cubic ordered Mg0.25Hg0.75Se (space group No. 215), point defect Ni_Mg
functional: r2SCAN+rVV10 with HSE06 band edges
emission width at 300 K (electron capture at charge +1): 0.26 eV

alpha-GeSe (space group No. 62), point defect Ga_Ge
functional: DD-RSH-CAM
emission width at 300 K (electron capture at charge 0): 0.33 eV

triclinic Lu4Hf3O12 (space group No. 2), point defect Lu_i
functional: r2SCAN with HSE06 band edges
remark: further charges may be stable
emission width at 300 K (hole capture at charge +2): 0.57 eV

corundum-type Mg4Ta2O9 (space group No. 165), point defect F_O, Wyckoff 6f, x = 0.29, y = 0, z = 0.25
functional: HSE06 hybrid DFT
emission width at 300 K (hole capture at charge 0): 0.79 eV

Cu2AlBSe4 (space group I-4), V on Cu's site, site 2a at 0 0 0
functional: r2SCAN with HSE06 band edges
emission width at 300 K (hole capture at charge 0): 0.24 eV

alpha-MoO3 (space group No. 62), point defect V_O, Wyckoff position 4c at (0.23, 0.25, 0.03)
functional: DD-RSH-CAM
remark: further charges may be stable
emission width at 300 K (hole capture at charge +1): 0.65 eV

rhombohedral Ca2Pt3O8 (space group No. 166), point defect Y_Ca
functional: r2SCAN with HSE06 band edges
remark: further charges may be stable
emission width at 300 K (hole capture at charge 0): 0.58 eV

orthorhombic Ga5P3Se3 (space group No. 25), point defect Mn_Ga, 2g site at (0, 0.34, 0.01)
functional: r2SCAN with HSE06 band edges
emission width at 300 K (electron capture at charge 0): 0.26 eV

monoclinic ordered MgSiAs0.5P1.5 (space group No. 5), point defect Si_Mg
functional: r2SCAN with HSE06 band edges
emission width at 300 K (hole capture at charge +1): 0.36 eV

Ruddlesden–Popper Sr3Ti2O7 (space group I4/mmm), Ti on Sr's site, site 4e at 0 0 0.18
functional: r2SCAN with HSE06 band edges
remark: further charges may be stable
emission width at 300 K (hole capture at charge +1): 0.67 eV

orthorhombic Sc2W3O12, point defect F_O, 8d: 0.17, 0.36, 0.2
functional: r2SCAN with HSE06 band edges
emission width at 300 K (hole capture at charge 0): 0.84 eV

B-Ta2O5 (space group C2/c), H on O's site, site 8f at 0.11 0.45 0.97
functional: HSE06 hybrid DFT
remark: further charges may be stable
emission width at 300 K (hole capture at charge 0): 0.65 eV

orthorhombic Ba3Sr4O7 (space group No. 71), point defect V_Ba, 4i site at (0, 0, 0.15)
functional: r2SCAN with HSE06 band edges
remark: further charges may be stable
emission width at 300 K (electron capture at charge -1): 0.53 eV

orthorhombic HgCd2Se2S (space group No. 36), point defect Ni_Cd
functional: r2SCAN+rVV10 with HSE06 band edges
emission width at 300 K (electron capture at charge +1): 0.27 eV

monoclinic Ba2TiO4 (space group No. 14), point defect Al_Ti
functional: r2SCAN with HSE06 band edges
remark: further charges may be stable
emission width at 300 K (electron capture at charge 0): 0.65 eV

trigonal Na14Cd2O9 (space group No. 147), point defect O_i
functional: r2SCAN with HSE06 band edges
emission width at 300 K (electron capture at charge +1): 0.48 eV

scheelite-type SrCrO4, point defect As_Cr
functional: r2SCAN with HSE06 band edges
emission width at 300 K (electron capture at charge 0): 0.62 eV

tetragonal ThNBr (space group No. 129), point defect Mn_Th
functional: r2SCAN+rVV10 with HSE06 band edges
remark: further charges may be stable
emission width at 300 K (hole capture at charge -2): 0.57 eV

tetragonal NaI3O8 (space group No. 81), point defect Cl_O, 4h site at (0.27, 0.43, 0.79)
functional: r2SCAN with HSE06 band edges
emission width at 300 K (hole capture at charge -1): 0.57 eV

tetragonal SrHfO3 (space group I4/mcm), Li on Sr's site
functional: r2SCAN with HSE06 band edges
remark: The perfect crystal gains by a distortion that a defect or a carrier set off in another calculation, so it is probably unstable at 0 K, and these numbers are for the undistorted form
emission width at 300 K (electron capture at charge 0): 0.65 eV

rhombohedral ZrS2 (space group No. 166), point defect P_S, Wyckoff position 6c at (0, 0, 0.38)
functional: r2SCAN+rVV10 with HSE06 band edges
emission width at 300 K (electron capture at charge 0): 0.36 eV

beta-MgMoO4 (space group No. 12), point defect V_O, Wyckoff 8j, x = 0.14, y = 0.36, z = 0.61
functional: r2SCAN with HSE06 band edges
emission width at 300 K (hole capture at charge +1): 0.71 eV

monoclinic Sr(SCN)2 (space group No. 15), point defect O_N
functional: r2SCAN with HSE06 band edges
emission width at 300 K (electron capture at charge +1): 0.77 eV

orthorhombic CuAlSeS (space group No. 24), point defect V_Se
functional: r2SCAN with HSE06 band edges
emission width at 300 K (hole capture at charge -1): 0.30 eV